Calculations on the (001) PdAg₂ surface (Pnma) (13.6 Å film) with HISS (remark: doubtful: it includes the strain energy of another functional's geometry) yield a surface energy of 0.97 J/m2. With r2SCAN meta-GGA, we obtain for Zr₆ON₂ (Pnnm) a density of 6.77 g/cm³, an energy above competing phases of 35 meV/atom, a cohesive energy of 6.72 eV/atom and a states at Fermi level of 0.70 per eV per atom. Calculations on MgMn4Sn6 (I-42m) with r2SCAN meta-GGA yield a states at the Fermi level of 0.43 per eV per atom. With HSE06 hybrid DFT, we obtain for NbO (Pm3̄m) a density of states within about 0.4 eV of the Fermi level of 0.257 states/eV per atom. With r2SCAN meta-GGA, we obtain for BaRhSbO6 (P312) a highest phonon frequency of 679 cm-1, a highest longitudinal phonon frequency at gamma of 663 cm-1, a mean phonon frequency of 351 cm-1, a Debye temperature of the mean phonon frequency of 674 K, a widest phonon gap of 71 cm-1 and a zero point energy of 65.4 meV/atom. With DFT (PBEsol), we obtain for W2Ru5Al (Amm2) an elastic Debye temperature of 392.6 K. With r2SCAN meta-GGA, we obtain for CuBeAlSi₂S₇ (P6₁) a net moment of 0.00 μB/atom. Calculations on LiCa₂Zn₂P₃ (P6₃/mmc) with HSE06 hybrid DFT yield a theoretical band gap of 1.60 eV. With r2SCAN meta-GGA, we obtain for SrPd₂Ga₂ (I4/mmm) a bulk modulus of 81 GPa. With HSE06 with spin–orbit coupling, we obtain for holes in GaAl3O6 (P-1) a highest power factor over relaxation time (300 K) of 11 ×10¹⁰ W/(m K² s), a highest power factor over relaxation time (600 K) of 24 ×10¹⁰ W/(m K² s) and a highest power factor over relaxation time (900 K) of 29 ×10¹⁰ W/(m K² s). Calculations on Y2MgGa3 (Fmmm) with r2SCAN meta-GGA yield a field gradient Vzz (Mg) of 2.31 ×10²¹ V/m², a field gradient's asymmetry (Mg) of 0.09, a quadrupole coupling size (Mg) of 11.1 MHz and a highest NQR line (Mg) of 3.34 MHz. With r2SCAN meta-GGA, we obtain for BaYAgS₃ (Cmcm) a volume of 24.4 Å³/atom. Calculations on Sc₄As₃S (Cmmm) with r2SCAN meta-GGA yield a bulk modulus of 95 GPa. Calculations on the (101) Cu₂CdO₄ surface (I4₁/a) with r²SCAN+U (remark: may be polar) yield a surface energy of 1.53 J/m2. Calculations on Fe6B2Ge (Immm) with HSE06 hybrid DFT yield a density of states within about 0.4 eV of the Fermi level of 0.271 states/eV per atom, a spin polarisation near the Fermi level of -22.18 % and a largest spin moment on one atom of 3.021 μB. Calculations on La5In2Sb (I4/mcm) with r2SCAN meta-GGA yield a magnetisation of 0.019 T and a spin polarisation at Fermi level of 11 %. Calculations on SrMg₂Zn₂Ga₂ (R3̄m) with r2SCAN meta-GGA yield a bulk modulus of 52 GPa. With r2SCAN meta-GGA, we obtain for the (101) YNiB₄ surface (I4/mmm) (terminated by 2 B over 2 Ni) a work function of 5.22 eV. With r2SCAN meta-GGA, we obtain for YNb2Fe9 (R-3m) a plasma frequency of 2.60 eV, a rms Fermi velocity of 2.49 ×10⁵ m/s, a resistivity times mean free path of 19.8 ×10⁻¹⁶ Ω m², a lowest plasma frequency of 2.06 eV, a highest plasma frequency of 2.83 eV and a resistivity times mean free path along best axis of 16.8 ×10⁻¹⁶ Ω m². With GW (G0W0 from r²SCAN), we obtain for SrMn₄O₈ (C2/m) a theoretical least direct gap of 2.86 eV, a theoretical band gap with spin-orbit coupling of 2.46 eV, a distance between the two spins' valence tops of 1.93 eV, a distance between the two spins' conduction bottoms of 0.15 eV, a quasiparticle weight at valence top of 0.71 and a quasiparticle weight at conduction bottom of 0.71. Calculations on BaCaMgAu₂ (I4̄m2) with r2SCAN meta-GGA yield a field gradient Vzz (Ba) of 5.56 ×10²¹ V/m², a field gradient's asymmetry (Ba) of 0.00, a quadrupole coupling size (Ba) of 31.7 MHz, a highest NQR line (Ba) of 15.9 MHz, a field gradient Vzz (Ca) of 1.67 ×10²¹ V/m² and a field gradient's asymmetry (Ca) of 0.00. Calculations on SnGeSe₂ (Pmc2₁) with r2SCAN meta-GGA (remark: signs depend on the cell's orientation) yield a second-harmonic coefficient (d32) of 32.7 pm/V, a second-harmonic coefficient (d31) of 25.2 pm/V and a second-harmonic coefficient (d33) of 4.73 pm/V. With r2SCAN meta-GGA, we obtain for Sc3Pd12Sn (P4/mmm) a field gradient Vzz (Sn) of -0.26 ×10²¹ V/m² and a field gradient's asymmetry (Sn) of 0.00. Calculations on MgS (Pmmn) with r²SCAN shifted to the HSE06 gap yield a refractive index at long wavelengths of 1.92, an electronic permittivity of 3.68, a refractive index at 589 nm of 1.97, a birefringence at long wavelengths of 0.041, a birefringence at 589 nm of 0.046 and a Abbe number of 24. Measurements on MgS (B1, Fm-3m) find a refractive index of 2.271 (at 589 nm). Measurements on MgS (rock-salt, Fm-3m) find an electronic permittivity of 5.11. Calculations on Ba₂SnO₄(001) with a NbIr(100) overlayer with r²SCAN+rVV10 yield a shortest distance across of 1.99 Å and an interface dipole of 3.20 eV. With r²SCAN+rVV10, we obtain for GeAsSe(001) with a HoMg(100) overlayer a shortest distance across of 2.64 Å and an interface dipole of -2.24 eV. Calculations on Ca2TiIr3Ge4 (P-4m2) with r2SCAN meta-GGA yield a plasma frequency of 4.31 eV, a rms Fermi velocity of 4.81 ×10⁵ m/s, a resistivity times mean free path of 13.6 ×10⁻¹⁶ Ω m², a lowest plasma frequency of 2.19 eV, a highest plasma frequency of 5.05 eV and a resistivity times mean free path along best axis of 10.1 ×10⁻¹⁶ Ω m². Calculations on Mn₂InCr₃Se₈ (R3̄m) with r2SCAN meta-GGA yield a shear modulus of 27.8 GPa, a Young's modulus of 73.7 GPa, a Poisson ratio of 0.33, a density of 5.32 g/cm³, a hydrostatic bulk modulus of 70.1 GPa and a universal anisotropy index of 0.47. Calculations on TaNb₃N₄ (P2₁/m) (at 12 GPa) with r2SCAN meta-GGA (remark: doubtful: the cell's symmetry or starting geometry may have kept it from a lower structure) yield a density of states within about 0.4 eV of the Fermi level of 0.340 states/eV per atom. Calculations on Ba₄PoSe₃ (Pmmm) with HSE06 hybrid DFT yield a theoretical least direct gap of 2.33 eV, a theoretical band gap with spin-orbit coupling of 1.78 eV and a theoretical least direct gap with spin-orbit coupling of 1.79 eV. With r²SCAN with spin–orbit coupling, we obtain for n-type conduction in orthorhombic Pb₂Sb₂O₇ (Ima2) a Seebeck coefficient at 600 K (doping 1e+18 per cm³) of -612 μV/K, a Seebeck coefficient at 600 K (doping 1e+19 per cm³) of -414 μV/K, a Seebeck coefficient at 600 K (doping 1e+20 per cm³) of -225 μV/K and a Seebeck coefficient at 600 K (doping 1e+21 per cm³) of -74 μV/K. Calculations on Sr₂Pt₄Ge₃P (P4̄m2) with r2SCAN meta-GGA yield an energy of formation of -0.86 eV/atom.